Simulation summary

Hf2FeO5 [Cmcm, No. 63] was studied in PBE+U, where its unit-cell volume equals 439.7 Å³ and its number of formula units Z equals 4.